First-principles data

Crystal & Space group & Case & Functional & Phonon thermal conductivity in the a direction inside one 100 nm grain [W/(m·K)] & Lattice thermal conductivity along the b axis within a single 100 nm grain [W/(m·K)] & c-axis κ$_{ph}$ within one 100 nm crystallite [W/(m·K)] \\
\hline
orthorhombic Li$_3$GaSiO$_5$ & Pna2$_1$ & temperature: 300 K & r²SCAN & 6.4 & 4.1 & 8.8 \\
monoclinic Mg$_2$MnN$_2$ & C2/m & temperature: 300 K & r²SCAN & 7.5 & 8.4 & 5.8 \\